* Ag₅As [Cm]: r²SCAN unscreened Drude plasma frequency ħω_p 5.79 eV, smallest principal Drude plasma energy ħω_p 4.79 eV, localised surface plasmon Q factor (−ε1/ε2) for 633 nm light 0.64, solar absorptance of an opaque sample 29 %, visible light transmittance of a 10 nm film 24 %, bandwidth of hyperbolic dispersion 0.00 eV
* CaY2S4 [Pnma]: r²SCAN shifted to the HSE06 gap calculated blueshift of the absorption onset from the bandgap 0.77 eV, direct optical absorption onset E_onset at 10 μm⁻¹ 3.88 eV, direct contribution to the absorption coefficient at 589 nm 0.00 per μm, limiting efficiency of a 0.5-micrometre-thick solar cell based on the direct absorption spectrum 3.0 %
* P-on-Ge or P-on-Si substitutional defect at the interface of SiO₂ on (001) Si₀.₇₅Ge₀.₂₅, 1.66·10¹⁴ at./cm²: HSE (remark: a nearly equal site gives another shift; energies inside the oxide are probably several eV too high; an idealized interface; this method failed its lab check) relative energy (Ge site in bulk-like Si₀.₇₅Ge₀.₂₅ vs. main interface site) 0.04 eV, solute energy relative to the main interface site (substituted for Si, second atomic layer on the Si₀.₇₅Ge₀.₂₅ side) 0.00 eV, solute energy relative to the main interface site (substituted for Ge, second atomic layer on the Si₀.₇₅Ge₀.₂₅ side) -0.01 eV, relative energy (Si site in bulk-like SiO₂ vs. main interface site) 4.37 eV
* PZT 50/50 [Pm]: r²SCAN number of 3d electrons per titanium atom in filled states 2.0, centroid of the occupied Ti 3d PDOS (E_VBM = 0) -3.32 eV, number of 2p electrons per oxygen atom in filled states 4.9, centroid of the occupied O 2p PDOS (E_VBM = 0) -2.50 eV
* zirconium triselenide [P2₁/m], +2% [010] uniaxial strain: GFN1-xTB (tight binding) lowest optical phonon frequency at Γ (imaginary shown as negative) 45.36 1/cm
* BaY₄Te₆ [Cmcm]: r²SCAN+rVV10 E_form -1.73 eV/atom
* WMoSe₂S₂ [P6̄m2], Re incorporated on the W sublattice: r²SCAN+rVV10 with HSE06 band edges full width at half maximum of the emission band at 300 K for hole capture at charge 0 0.24 eV
* GaAl₃N₄ [Pmn2₁], N vacancy, crystallographic site 4b, atomic coordinates (0.24, 0.66, 0.38): HSE acceptor level (0/1−) above Ev 4.36 eV, acceptor level (0/1−) below Ec 0.60 eV
* Sr2Mg2As3 [C2/m], holes: r²SCAN + spin-orbit coupling (remark: The undoped crystal's own electrons and holes change the coefficient by 10 μV/K or more up to 10¹⁸ per cm³ at 600 K and up to 10¹⁹ at 900 K, and the second set's often at heavier doping and lower temperature too. Those values hang on the gap, and on giving electrons and holes the same relaxation time. r2SCAN usually makes a gap too narrow. HSE06 gives these bands a gap of 1.00 eV) thermoelectric power (TEP) at 900 K with doping of 1e+18 per cubic centimetre 183 uV/K, thermoelectric power (TEP) at 900 K with doping of 1e+19 per cubic centimetre 388 uV/K, thermoelectric power (TEP) at 900 K with doping of 1e+20 per cubic centimetre 224 uV/K, thermoelectric power (TEP) at 900 K with doping of 1e+21 per cubic centimetre 43 uV/K
* BaSr₃O₄ [Cmmm], Ba vacancy: r²SCAN with HSE06 band edges (remark: further charges may be stable) FWHM at 300 K of the luminescence from electron capture by a centre of charge -1 0.52 eV
* YMnGa [P6̄2m]: r²SCAN E_form -0.52 eV/atom
* Pca21 HfO2(100) on I41/a CaMoO4(001): r²SCAN+rVV10 work of separation 2.18 J/m^2, shortest film–substrate distance 2.24 angstrom, interfacial dipole energy 0.66 eV
* Sc₃CoPd₂ [P4/mmm]: r²SCAN elastic shear modulus 49.4 GPa, modulus of elasticity 129 GPa, Poisson's ratio 0.31, volumetric mass density 6.57 g/cm^3, bulk modulus B 113 GPa, universal anisotropy index A^U 0.04
* Na₃Ca₂UO₆ [C2/m]: r²SCAN+U principal EFG component Vzz at the Ca site 2.38 ×10²¹ V/m², Ca quadrupolar asymmetry parameter ηQ 0.10, unsigned quadrupole coupling constant (QCC) of Ca 2.35 MHz, highest nuclear quadrupole resonance frequency of calcium 0.503 MHz
* La(CN2)Br [P21/m]: r²SCAN + spin-orbit coupling spin splitting ΔEVB 0.00 meV, valence-band spin-splitting constant 0.00 eV Å, conduction-band spin splitting 0.00 meV, SOC-induced spin-splitting parameter α (conduction band) 0.00 eV Å
* YFeCrO5 [P21/c]: r²SCAN+U unsigned quadrupole coupling constant (QCC) of Cr 27.3 MHz, highest nuclear quadrupole resonance frequency of chromium 13.7 MHz